1. NpCrBa2O6 (space group #225): r²SCAN+U nearest neighbours (Cr–O) 2.02 Å, nearest neighbours (Np–O) 2.13 Å, nearest neighbours (Ba–O) 2.93 Å
2. Pd15MnSb4 (space group #123): r2SCAN nearest neighbours (Pd–Sb) 2.74 Å, nearest neighbours (Mn–Pd) 2.77 Å, nearest neighbours (Pd–Pd) 2.77 Å
3. CoCuLiF6 (space group #102): r²SCAN+U nearest neighbours (Co–F) 1.85 Å, nearest neighbours (Cu–F) 1.90 Å, nearest neighbours (Li–F) 1.93 Å
4. FeBa2TeO6 (space group #12): r²SCAN+U nearest neighbours (Te–O) 1.92 Å, nearest neighbours (Fe–O) 2.02 Å, nearest neighbours (Ba–O) 2.77 Å
5. Ca2IrPtAl4 (space group Amm2): r2SCAN nearest neighbours (Ir–Al) 2.51 Å, nearest neighbours (Pt–Al) 2.55 Å, nearest neighbours (Ca–Ir) 2.89 Å, nearest neighbours (Ca–Pt) 2.91 Å
6. LiAc2RuO6 (space group P21/c): r2SCAN nearest neighbours (Ru–O) 1.95 Å, nearest neighbours (Li–O) 2.07 Å, nearest neighbours (Ac–O) 2.54 Å
7. C18H12F4N2S2 (space group #14): r²SCAN+rVV10 nearest neighbours (C–H) 1.08 Å, nearest neighbours (C–N) 1.28 Å, nearest neighbours (C–F) 1.34 Å, nearest neighbours (C–C) 1.37 Å, nearest neighbours (C–S) 1.71 Å
8. CdAg6F12 (space group #148): r2SCAN nearest neighbours (Ag–F) 2.15 Å, nearest neighbours (Cd–F) 2.20 Å
9. RuCa2P4 (space group #61): r2SCAN nearest neighbours (P–P) 2.21 Å, nearest neighbours (Ru–P) 2.34 Å, nearest neighbours (Ca–P) 2.93 Å
10. FeGeAsO (space group #26): r2SCAN nearest neighbours (Fe–O) 1.92 Å, nearest neighbours (Ge–O) 1.94 Å, nearest neighbours (Fe–As) 2.47 Å
11. CuLa4N (space group #59): r2SCAN nearest neighbours (La–N) 2.32 Å, nearest neighbours (La–Cu) 2.86 Å
12. Rb3NaSe2O6 (space group #164): r2SCAN nearest neighbours (Se–O) 1.70 Å, nearest neighbours (Na–O) 2.47 Å, nearest neighbours (Rb–O) 2.90 Å
13. C13H21BrN2O (space group #2): r²SCAN+rVV10 nearest neighbours (H–O) 0.97 Å, nearest neighbours (C–H) 1.08 Å, nearest neighbours (C–N) 1.33 Å, nearest neighbours (H–Br) 2.38 Å
14. Y3Cu2Ga9 (space group Immm): r2SCAN nearest neighbours (Cu–Ga) 2.47 Å, nearest neighbours (Ga–Ga) 2.53 Å, nearest neighbours (Y–Ga) 3.01 Å
15. C16H19ClFN (space group #2): r²SCAN+rVV10 nearest neighbours (H–N) 1.06 Å, nearest neighbours (C–H) 1.08 Å, nearest neighbours (C–C) 1.39 Å, nearest neighbours (C–F) 1.41 Å, nearest neighbours (H–Cl) 1.97 Å
16. Al3Cu2Ni3 (space group #2): r2SCAN nearest neighbours (Ni–Al) 2.42 Å, nearest neighbours (Ni–Cu) 2.44 Å, nearest neighbours (Cu–Al) 2.46 Å